Simulation summary

Q: What does PET-OMAD-S (machine-learned potential) give for Ti5W4 (space group I4/mmm)?
A: The compression modulus is 154 GPa.

Task: estimate the r2SCAN result for Mg4PdAl (space group I422).
Answer: compression modulus 63 GPa